Task: estimate the DFT (r2SCAN) result for Fe2P-type zirconium dioxide.
Answer: formation energy per atom -3.62 eV/atom
In experiments on ZrO2 (monoclinic, P21/c), the formation enthalpy is -1094.3 kJ/mol (298 K).

Q: What does SCAN give for orthorhombic K₂P₂Pt (Cmcm) (remark: doubtful: it includes the strain energy of another functional's geometry)?
A: The formation energy per atom is -0.67 eV/atom.